Simulation summary

Formula	Space group	System	Theory	Remark	Result
Ca2NiTeO6	P21/c	-	r2SCAN+U	-	mean atomic spin moment of nickel including its induced spin density 2 μ_B
hexagonal Mg3Ni2PdIn3	No. 189	-	r2SCAN	-	formation energy from the elements -0.24 eV per atom
monoclinic PdSnSe4	No. 12	-	HSE06 + SOC	-	intrinsic S(300 K) along the σ_max axis 228 μV/K; intrinsic S(600 K) along the σ_max axis 139 μV/K; intrinsic S(900 K) along the σ_max axis 112 μV/K; thermoelectric power of the undoped crystal along its second-best conducting axis at 300 K -302 μV/K; thermoelectric power of the undoped crystal along its second-best conducting axis at 600 K -190 μV/K; thermoelectric power of the undoped crystal along its second-best conducting axis at 900 K -124 μV/K
monoclinic PdV2Te6	No. 12	2D form, 1 layer	LDA	doubtful: it includes the strain energy of another functional's geometry	formation energy from the elements -0.15 eV per atom
tetragonal Hf2WGa2	No. 127	neutral point defect W_Hf, 30-atom cell, from the pure elements	PBEsol	-	ΔEf 1.20 eV
diamond-cubic silicon	-	Cu interstitial migration, q=+1	r2SCAN	-	three-dimensional diffusion barrier 0.07 eV
CaPd9Sn2	P4/mmm	-	r2SCAN	-	3d-projected local density of states at the Fermi level per eV per calcium atom 0.19; 4d-projected local density of states at the Fermi level per eV per palladium atom 0.46; 5s-projected local density of states at the Fermi level per eV per tin atom 0.075; 5p-projected local density of states at the Fermi level per eV per tin atom 0.16
orthorhombic Th4N2Bi2SO	No. 21	-	LAK	-	atomic volume 24.5 Å³/atom
(0001)-oriented hexagonal Zr4GaC3 surface	No. 194	top layer Ga, then Zr and, on the other side, top layer Zr, then C	r2SCAN	-	mean E_surf 2.06 J m-2; azimuthally averaged mean surface stress (tensile > 0) 1.7 N/m
monoclinic GaHTe	No. 8	-	r2SCAN+rVV10	-	formation energy from the elements -0.26 eV per atom
Li3MnO4	Pmn21	-	r2SCAN+U	-	electric field gradient Vzz at Mn 0.32 ×10²¹ V/m²; ηQ(Mn) 0.02; modulus of the manganese nuclear quadrupole coupling e²Qq/h 2.56 MHz; highest ν_NQR(Mn) 0.769 MHz
orthorhombic TiSnSb	No. 70	-	r2SCAN	-	rigidity modulus 53.4 GPa; Young's modulus 134 GPa; Poisson ratio 0.25; crystallographic density Dx 7.31 g cm⁻³; inverse volume compressibility 90.5 GPa; elastic anisotropy index Aᵁ 0.14
orthorhombic Ni14RhZn	No. 38	-	r2SCAN	-	DOS at the Fermi level 1.13 per eV per atom
tetragonal Pt6CdSn	No. 123	-	r2SCAN	-	average Pt Bader charge -0.34 e; average Cd Bader charge 0.76 e; average Sn Bader charge 1.27 e
orthorhombic Y2FeC	No. 71	-	r2SCAN+rVV10	-	rigidity modulus 41.6 GPa; Young's modulus 104 GPa; Poisson ratio 0.25; crystallographic density Dx 4.83 g cm⁻³; inverse volume compressibility 65.4 GPa; elastic anisotropy index Aᵁ 1.5
monoclinic KCmSiS4	No. 4	-	r2SCAN+rVV10	-	magnitude of the Cm spin magnetic moment with spin-orbit coupling 6.55 μ_B
tetragonal MgTaCo2	No. 123	+1.6% biaxial strain in the (001) plane	PBEsol	-	minimum optical phonon frequency ω_min at the Γ point (imaginary modes negative) 138.7 1/cm
MgCu4In	F-43m	Zn substituting for In, 1 in 4	r2SCAN+rVV10	-	DOS near EF (about ±0.4 eV) 0.385 states/eV per atom
rhombohedral RbAg2BiBr6	No. 146	-	r2SCAN+rVV10	-	me* in the ab plane 0.63 m₀; electron effective mass along c 1.8 m₀
W2Fe3Pt4	C2/m	-	r2SCAN	-	5d-projected local density of states at the Fermi level per eV per tungsten atom 0.39; 3d-projected local density of states at the Fermi level per eV per iron atom 0.51; 5d-projected local density of states at the Fermi level per eV per platinum atom 0.19
tetragonal Tl6SBr4	No. 128	-	r2SCAN+rVV10	-	B0 20 GPa
tetragonal AlNiCu4	No. 123	-	PBEsol	doubtful: it relaxed to a cell whose proportions differ from the given one's by over 8%	formation energy from the elements -0.07 eV per atom
C14H10Cl4Fe2N8	P21/c	-	r2SCAN+rVV10	-	elastic modulus c46 2.0 GPa
KSrVO4	Pnma	-	r2SCAN	-	non-SOC r2SCAN band gap 4.28 eV